Computed values

r²SCAN run on Y2AgSi2 (P4/mbm) finished: energy above hull = 38 meV/atom, cohesive energy = 4.80 eV/atom, states at Fermi level = 0.50 per eV per atom, unenhanced Sommerfeld coefficient = 5.90 mJ/(mol K²), density = 5.44 g/cm³
PBEsol+DMFT run on Rh2AgSn4 (R-3m), (10-11) facet, film thickness 7.3 Å finished: electronic heat capacity coefficient γ = 8.442 mJ/(mol K²)